{"compound": "Na2 O1 Sb2 Ti2", "space_group": "I4/mmm, No. 139", "method": "r²SCAN+rVV10", "share of the equilibrium shape on {001} [%]": 50.5}